* ScZr2In intermetallic (I4/mmm): r2SCAN meta-GGA net moment 0.00 μB/formula unit
* TiRh2Be intermetallic (Fm-3m): r2SCAN meta-GGA net moment 0.00 μB/formula unit
* CsSiBr3 (R-3m): r2SCAN+rVV10 net moment 0.00 μB/formula unit
* perovskite VSrO3: r2SCAN+U net moment 1.0 μB/formula unit
* Ba2Cu6Ga11 (R-3m): r2SCAN meta-GGA net moment 0.00 μB/formula unit
* beta-Si3N4: r2SCAN meta-GGA net moment 0.00 μB/formula unit
* potassium niobium oxide KNb4O6 (P4/mmm): r2SCAN meta-GGA net moment 0.00 μB/formula unit
* Mg2SiSe4 (Pmn21): HSEsol net moment 0.00 μB/formula unit
* bismuth telluride BiTe (R-3m): r2SCAN+rVV10 net moment 0.00 μB/formula unit
* AgSbTe4 (Cmcm): rev-vdW-DF2 net moment 0.00 μB/formula unit
* Hg2CuBS4 (I-42m): r2SCAN+rVV10 net moment 0.00 μB/formula unit
* cobalt beryllium germanide Co2BeGe2 (P-3m1): r2SCAN meta-GGA net moment 0.00 μB/formula unit